Computed values

Task: estimate the r2SCAN result for Y4Te3Se5 [#42] (remark: doubtful: the cell and its end members may not have kept one structure).
Answer: E_mix (ref. YTe2 and YSe2, both P4/nmm) 33.39 meV per atom